| compound | symmetry | functional | cell volume [Å³] | number of formula units Z |
|---|---|---|---|---|
| SrCa₃Sc₂Ag₈Ge₆ | Fmm2 | GGA-PBEsol | 1665 | 4 |